Calculations on rhombohedral Au$_5$Ga$_4$Sb$_3$ (space group R$\bar{3}$m) (wavelength: 633, thickness: 10) with GGA-PBEsol yield a minimum plasma energy over polarizations of 4.59 eV, a principal plasma energy ratio ħω_p,mid/ħω_p,max of 1, a R at 633 nm of 79 %, a localised surface plasmon Q factor (−ε$_1$/ε$_2$) for 633 nm light of 1.22, a CIELAB L* of 91 and an a* of 0.00.

Calculations on tetragonal YbNi$_2$P$_2$ (space group I4/mmm) with r²SCAN yield a magnetic moment of 0.00 Bohr magnetons per atom.

With r2SCAN+rVV10, we obtain for rhombohedral Sc$_3$AlO$_6$ (space group R3) a computed band-gap energy of 4.89 eV.

Calculations on orthorhombic BaSrOI$_2$ (space group Ima2) with r²SCAN yield a crystallographic density D$_x$ of 4.77 g/cm3, a formation energy ΔE$_{cp}$ relative to the most competing phases of 20 meV/atom and an atomization energy per atom of 4.28 eV/atom.

Calculations on tetragonal CaPt$_2$O$_4$ (space group P4$_2$/mmc) with r²SCAN yield a width of the transparency window above the lowest plasmon of 0.05 eV, an energy width of the hyperbolic regime of 0.43 eV, a CIELAB chroma of 42, a CIELAB L* of 70, an a* of -8 and a CIE b* of 41.

With PET-MAD scaled to r2SCAN+rVV10, in a cluster expansion on structures that the potential relaxed and DFT didn't, we obtain for hexagonal ThBeSi (space group P$\bar{6}$m2) (pair: Be Si) an order–disorder temperature T$_{OD}$ from a cluster expansion fitted to ML-potential energies and scaled to DFT of 2303 K, a T for full site disorder (MLIP-based CE, DFT-scaled) of 2535 K, a proportion of anti-site defects at 1000 K (MLIP-based CE, DFT-scaled) of 0.0 % and a DFT-scaled ordering energy (ML potential cluster expansion) of 140 meV/atom.

Experiment gives ZnSnO3 (phase not stated) a band gap of 3.5 eV (1e+20 carriers per cm³). Calculations on rhombohedral zinc metastannate (space group R32) (-2% biaxial strain in the (0001) plane) with HSE06@PBE yield a computed band-gap energy of 3.11 eV.

With r²SCAN, we obtain for CoSc4Cl5 (space group C2/m) a site magnetic moment (max.) of 0.71 Bohr magnetons, a μ_0M_s of 0.00 T and a ferromagnetic stabilization energy relative to the lowest competing magnetic order of -98 meV per magnetic atom.